First-principles data

r2SCAN+rVV10 run on Pb2CdO2Cl2 (C2/m) finished: unit cell volume (Z = 2) = 299.3 Å³
LDA run on MgYNO (P4/mmm) finished: unit cell volume (4 atoms) = 48.54 Å³
r²SCAN run on Ni2CuAl (Fm-3m) finished: unit-cell volume = 180.2 Å³, number of formula units Z = 4
CHGNet 0.3.0 (machine-learned potential) run on Mn (manganese metal) (I4/mmm) finished: cell volume V (2 atoms) = 21.36 Å³, volume per atom = 10.68 Å³
r²SCAN run on MgNi4Al6SiO16 (I-42d) finished: unit cell volume (112 atoms) = 1046 Å³
SevenNet-l3i5 (machine-learned potential) run on RuO2 (P42/mnm) finished: cell volume V = 64.81 Å³, number of atoms in the cell = 6, volume per atom = 10.80 Å³
r²SCAN run on HfZr2GeC4 (P3m1) finished: unit-cell volume (8 atoms) = 122.5 Å³
HSEsol run on Na2ThS3 (R-3) finished: volume of the conventional unit cell (hexagonal axes) = 878.8 Å³, number of atoms in the cell = 36